Simulation summary

Calculations on GeInTe₃ (R3̄) ((0001) biaxial strain, ε = -4.5%) with rev-vdW-DF2 yield an energy relative to the unstrained cell of 36.90 meV/atom and a mean in-plane stress, positive in tension of -4.314 GPa.
Calculations on Sn7S6Se (R-3) (+0.75% biaxial strain in the (11-20) plane) with r²SCAN yield an energy relative to the unstrained cell of 0.738 meV/atom and a mean in-plane stress, positive in tension of 0.660 GPa.
Calculations on FeGa₂Si (P6₃/mmc) ((0001) biaxial strain, ε = -2.4%) with PET-OMat-S (machine-learned potential) yield an energy relative to the unstrained cell of 17.11 meV/atom and a mean in-plane stress, positive in tension of -8.692 GPa.
With PET-OMat-S (machine-learned potential), we obtain for Pb₃S₄Se₂Sn₃ (P3m1) (uniaxially strained by +1% along [0001]) an energy relative to the unstrained cell of 0.590 meV/atom and a uniaxial stress, positive in tension of 0.346 GPa.
Calculations on B2PSb (R3m) (+2% uniaxial strain along [11-20], other dimensions held) with GGA-PBEsol yield an energy relative to the unstrained cell of 4.891 meV/atom and a uniaxial stress, positive in tension of 5.234 GPa.
With CHGNet 0.3.0+D3(BJ) (machine-learned potential), we obtain for C₆H₄ClNO (P2₁) ((100) biaxial strain, ε = -2%) an energy relative to the unstrained cell of 0.560 meV/atom and a mean in-plane stress, positive in tension of -0.308 GPa.
With rev-vdW-DF2, we obtain for S₂Te (R3̄m) (uniaxially strained by +3.6% along [112̄0]) an energy relative to the unstrained cell of 7.204 meV/atom and a uniaxial stress, positive in tension of 2.503 GPa.
With EAM (force field), we obtain for Ni2Cu (P-3m1) (-1.5% biaxial strain in the (0001) plane) an energy relative to the unstrained cell of 6.017 meV/atom and a mean in-plane stress, positive in tension of -5.963 GPa.
Calculations on Ca4Co3Ir3Pb2 (R-3m) (+2% biaxial strain in the (0001) plane) with SevenNet-0 (machine-learned potential) yield an energy relative to the unstrained cell of 7.359 meV/atom and a mean in-plane stress, positive in tension of 2.918 GPa.
Calculations on MgZnO2 (C2/m) (-3% uniaxial strain along [010]) with LDA yield an energy relative to the unstrained cell of 7.907 meV/atom and a uniaxial stress, positive in tension of -9.347 GPa.
With r²SCAN+D3(BJ), we obtain for C₂I₄O₂Pt₂ (C2/c) ((010) biaxial strain, ε = -1.6%) an energy relative to the unstrained cell of 0.531 meV/atom and a mean in-plane stress, positive in tension of -0.179 GPa.
Calculations on ilmenite-type ZnTiO3 (R-3) (+1% uniaxial strain along [0001]) with PET-OMat-S (machine-learned potential) yield an energy relative to the unstrained cell of 0.611 meV/atom and a uniaxial stress, positive in tension of 1.819 GPa.
Calculations on Al₄CoGe₂Sc₂ (I4/mmm) ((100) biaxial strain, ε = -3.6%) with PET-OMat-S (machine-learned potential) yield an energy relative to the unstrained cell of 31.91 meV/atom and a mean in-plane stress, positive in tension of -8.961 GPa.
With rigid-ion Morse (force field), we obtain for anticotunnite Li₂O (uniaxially strained by -1% along [010]) an energy relative to the unstrained cell of 0.299 meV/atom and a uniaxial stress, positive in tension of -1.262 GPa.
With GGA-PBEsol, we obtain for Al₂Co₅Ti₃ (P4/mmm) (+2.4% biaxial strain parallel to (001), zero out-of-plane strain) an energy relative to the unstrained cell of 16.03 meV/atom and a mean in-plane stress, positive in tension of 8.999 GPa.
Calculations on Al₂C₃Ti₂ (C2/m) (under +6.75% shear between [001] and [010]) with SevenNet-0 (machine-learned potential) yield an energy relative to the unstrained cell of 14.84 meV/atom and a shear stress of 6.009 GPa.